hexagonal ZnIn2S4 (P-3m1), at 300 K; r2SCAN+rVV10; lattice component of thermal conductivity (κ_l) 4.1 W/m·K; lattice contribution to thermal conductivity in the isotopically pure limit 4.2 W/m·K; lattice thermal conductivity at a grain size of 100 nm 2.8 W/m·K; lattice thermal diffusivity α_L 2.5 mm²/s; volumetric heat capacity at constant volume 1.64 MJ/(m³ K); heat-capacity-weighted anharmonic linewidth-to-frequency ratio in percent 6.6
Ba4Ir3NbO12 (R-3m), at 600 K; r²SCAN; lattice component of thermal conductivity (κ_l) 2.4 W/m·K; lattice contribution to thermal conductivity in the isotopically pure limit 2.4 W/m·K; lattice thermal conductivity at a grain size of 100 nm 2.1 W/m·K; lattice thermal diffusivity α_L 0.84 mm²/s; volumetric heat capacity at constant volume 2.82 MJ/(m³ K); heat-capacity-weighted anharmonic linewidth-to-frequency ratio in percent 3.3
Rh(SO4)F (P-1), at 300 K; r²SCAN; lattice component of thermal conductivity (κ_l) 7.1 W/m·K; lattice contribution to thermal conductivity in the isotopically pure limit 7.1 W/m·K; lattice thermal conductivity at a grain size of 100 nm 4.5 W/m·K; lattice thermal diffusivity α_L 3.1 mm²/s; volumetric heat capacity at constant volume 2.32 MJ/(m³ K); heat-capacity-weighted anharmonic linewidth-to-frequency ratio in percent 2.1
MoN2 (P-6m2), at 600 K; r²SCAN; lattice component of thermal conductivity (κ_l) 72 W/m·K; lattice contribution to thermal conductivity in the isotopically pure limit 85 W/m·K; lattice thermal conductivity at a grain size of 100 nm 34 W/m·K; lattice thermal diffusivity α_L 19 mm²/s; volumetric heat capacity at constant volume 3.76 MJ/(m³ K); heat-capacity-weighted anharmonic linewidth-to-frequency ratio in percent 0.61